When W3Au in #225 is calculated with TPSS, the conventional cell volume (16 atoms) is 262.1 Å³.

When CsNaBr2 in #129 is calculated with r2SCAN, the conventional cell volume is 306.4 Å³ and the number of atoms in the cell is 8.

When Hg2Zn3S2Se3 in Imm2 is calculated with r2SCAN, the conventional cell volume is 477.7 Å³ and the number of atoms in the cell is 20.

We ran r2SCAN on Zr2Mn3Cu in #166 and found that its conventional cell volume (hexagonal axes) is 299.2 Å³ and its number of formula units Z is 3.

We ran PBE on PbSrZr2O6 in #38 and found that its conventional cell volume (20 atoms) is 294.2 Å³.

When YSeF in #129 is calculated with r2SCAN, the conventional cell volume (Z = 2) is 106.2 Å³.

We ran EAM (force field) on PdAl2 in #225 and found that its conventional cell volume (Z = 4) is 221.5 Å³ and its volume per atom is 18.46 Å³.

We ran HSE06 on Re3BeAlSi4 in Imm2 and found that its conventional cell volume is 227.0 Å³ and its number of atoms in the cell is 18.

When CsYbCl3 in Pm-3m is calculated with r2SCAN+rVV10, the conventional cell volume (5 atoms) is 154.1 Å³ and the volume per atom is 30.82 Å³.

We ran PBEsol on Al3Ga3N5As in #156 and found that its conventional cell volume (12 atoms) is 154.2 Å³.

When Ta4V2C3 in #156 is calculated with r2SCAN, the conventional cell volume is 115.8 Å³, the number of formula units Z is 1 and the volume per atom is 12.87 Å³.

When CrGaAl2 in #139 is calculated with PBEsol, the conventional cell volume is 112.0 Å³ and the number of atoms in the cell is 8.

When HfTiW4 in #216 is calculated with HSE06, the conventional cell volume (24 atoms) is 423.1 Å³.

We ran SCAN on antiferroelectric orthorhombic PbHfO3 and found that its conventional cell volume (Z = 8) is 557.6 Å³.

When W2IrCu in #139 is calculated with PBEsol, the conventional cell volume (Z = 2) is 113.6 Å³ and the volume per atom is 14.20 Å³.

When TiNb2Rh3 in #123 is calculated with SevenNet-l3i5 (machine-learned potential), the conventional cell volume (Z = 1) is 94.18 Å³.